Simulation summary

Crystal & Space group & System & Theory & Result \\
\hline
InSb$_2$Se (010) surface & P$\bar{1}$ & t$_{film}$ = 14.0 Å & DFT-PBEsol & surface electron affinity 4.1 eV \\
Mo$_2$CrPtN & P4/mmm & - & DFT-r2SCAN & formation enthalpy -0.3 eV atom⁻¹ \\